First-principles data

orthorhombic ScSiNO2 (space group Imma); GGA-PBEsol; unit cell volume (Z = 4) 176.9 Å³; volume per atom 8.847 Å³
orthorhombic ZrTiSi2 (space group Amm2); optB86b-vdW; cell volume V 130.2 Å³; number of formula units Z 2
MgPbSnSe3 (space group P3m1); GGA-PBEsol; cell volume (6 atoms) 151.0 Å³
Mo2Si (space group I4/mcm); r2SCAN meta-GGA; unit-cell volume (12 atoms) 173.2 Å³; volume per atom 14.43 Å³
tetragonal IrRh (space group P4/mmm); N12; unit-cell volume (Z = 1) 27.75 Å³; volume per atom 13.87 Å³
rhombohedral Sr2CuO2Br (space group R-3m); PET-OMAD-S (machine-learned potential); conventional cell volume (hexagonal axes, Z = 3) 390.4 Å³
monoclinic Pb2Te5 (space group C2/m); GGA-PBEsol; volume of the conventional unit cell (Z = 2) 478.0 Å³
triclinic Al3Ga2NP4 (space group P1); r2SCAN meta-GGA; volume of the conventional unit cell (Z = 1) 179.3 Å³